Simulation summary

| Compound | Space group | Theory | Result |
|---|---|---|---|
| Mo-Ni-Pd compound MoNi4Pd | F-43m, #216 | r2SCAN with spin–orbit coupling | Ni orbital moment for magnetization along the a axis 0.016 μ_B; Pd orbital moment for magnetization along the a axis 0.003 μ_B |
| Fe6CoIr | Cmmm | r2SCAN with spin–orbit coupling | orbital contribution to the Co magnetic moment with spins oriented along the c axis 0.064 μ_B |
| MnIn4SnS8 | R3m | r2SCAN with spin–orbit coupling | Sn orbital moment for magnetization along the a axis -0.002 μ_B |
| chromium nitride | Immm, #71 | r2SCAN with spin–orbit coupling | Cr orbital moment for magnetization along the b axis -0.022 μ_B |
| Ni2Cu3 | R-3m | r2SCAN with spin–orbit coupling | orbital contribution to the Ni magnetic moment with spins oriented along the c axis 0.048 μ_B; Ni orbital moment for magnetization along the a axis 0.050 μ_B |
| Y-Nb-Fe compound YNbFe2 | P4/mmm, #123 | r2SCAN with spin–orbit coupling | orbital contribution to the Y magnetic moment with spins oriented along the c axis -0.003 μ_B; orbital contribution to the Nb magnetic moment with spins oriented along the c axis -0.009 μ_B; orbital contribution to the Fe magnetic moment with spins oriented along the c axis 0.046 μ_B; Y orbital moment for magnetization along the b axis -0.003 μ_B; Nb orbital moment for magnetization along the b axis -0.014 μ_B |
| Zr-Co-Ru compound Zr5CoRu4 | P4/mmm, #123 | r2SCAN with spin–orbit coupling | orbital contribution to the Co magnetic moment with spins oriented along the c axis 0.053 μ_B; Co orbital moment for magnetization along the a axis 0.053 μ_B |
| titanium vanadium oxide (Ti3V2O9) | C2/c, #15 | r2SCAN with spin–orbit coupling | V orbital moment for magnetization along the b axis -0.021 μ_B |
| Ti-V-Cr compound TiVCr | I4mm, #107 | r2SCAN with spin–orbit coupling | orbital contribution to the V magnetic moment with spins oriented along the c axis -0.020 μ_B; V orbital moment for magnetization along the a axis -0.018 μ_B |
| Y-V-Co compound Y2V2Co15 | R-3m, #166 | r2SCAN with spin–orbit coupling | V orbital moment for magnetization along the a axis -0.017 μ_B |
| V2MoIr | P4/mmm | r2SCAN with spin–orbit coupling | orbital contribution to the V magnetic moment with spins oriented along the c axis 0.004 μ_B; V orbital moment for magnetization along the a axis 0.005 μ_B; Mo orbital moment for magnetization along the a axis -0.002 μ_B |
| VCrCoGa | F-43m | r2SCAN with spin–orbit coupling | Co orbital moment for magnetization along the a axis -0.028 μ_B |
| V-Pd-Pt-Au compound VPdPtAu | P4mm, #99 | r2SCAN with spin–orbit coupling | V orbital moment for magnetization along the a axis 0.039 μ_B |
| V-Ni-Ru compound V3NiRu4 | I4/mmm, #139 | r2SCAN with spin–orbit coupling | orbital contribution to the Ni magnetic moment with spins oriented along the c axis 0.051 μ_B; orbital contribution to the Ru magnetic moment with spins oriented along the c axis 0.004 μ_B; Ni orbital moment for magnetization along the a axis 0.051 μ_B; Ru orbital moment for magnetization along the a axis 0.005 μ_B |
| calcium iron germanide (Ca3Fe4Ge4) | I-43m, #217 | r2SCAN with spin–orbit coupling | Fe orbital moment for magnetization along the a axis 0.057 μ_B |
| Ni-Pt-Al compound Ni15PtAl4 | P4/mmm, #123 | r2SCAN with spin–orbit coupling | Pt orbital moment for magnetization along the a axis 0.143 μ_B |
| CaRhAsO6 | P-31c, #163 | r2SCAN with spin–orbit coupling | orbital contribution to the Rh magnetic moment with spins oriented along the c axis 0.052 μ_B; orbital contribution to the O magnetic moment with spins oriented along the c axis 0.004 μ_B; Rh orbital magnetic moment (spin quantization axis along [1 −1 0]) 0.092 μ_B; O orbital magnetic moment (spin quantization axis along [1 −1 0]) 0.005 μ_B |
| Hf-Fe-Zn compound Hf2Fe3Zn | P6_3/mmc, #194 | r2SCAN with spin–orbit coupling | Fe orbital moment for magnetization along the a axis 0.051 μ_B |
| lanthanum manganese silicide (LaMnSi2) | Cmcm, #63 | r2SCAN with spin–orbit coupling | La orbital moment for magnetization along the b axis -0.001 μ_B |
| Hf-Ta-Fe compound HfTa2Fe3 | P4/mmm, #123 | r2SCAN with spin–orbit coupling | orbital contribution to the Hf magnetic moment with spins oriented along the c axis -0.030 μ_B; Ta orbital moment for magnetization along the a axis -0.003 μ_B |
| Fe-Co compound Fe3Co | Cmme, #67 | r2SCAN with spin–orbit coupling | Co orbital moment for magnetization along the b axis 0.071 μ_B; Co orbital moment for magnetization along the a axis 0.069 μ_B |
| Sc-Nb-Co-Ru compound ScNbCoRu | P4mm, #99 | r2SCAN with spin–orbit coupling | orbital contribution to the Sc magnetic moment with spins oriented along the c axis -0.002 μ_B; orbital contribution to the Nb magnetic moment with spins oriented along the c axis 0.001 μ_B; orbital contribution to the Co magnetic moment with spins oriented along the c axis 0.051 μ_B; Nb orbital moment for magnetization along the a axis 0.004 μ_B; Co orbital moment for magnetization along the a axis 0.049 μ_B |
| Fe5Ni2 | I4/mmm | r2SCAN with spin–orbit coupling | orbital contribution to the Ni magnetic moment with spins oriented along the c axis 0.066 μ_B; Ni orbital moment for magnetization along the a axis 0.055 μ_B |
| Mn2Co2NiRhAl2 | P-4m2, #115 | r2SCAN with spin–orbit coupling | orbital contribution to the Ni magnetic moment with spins oriented along the c axis 0.022 μ_B; orbital contribution to the Rh magnetic moment with spins oriented along the c axis -0.007 μ_B; Ni orbital moment for magnetization along the a axis 0.022 μ_B; Rh orbital moment for magnetization along the a axis -0.011 μ_B |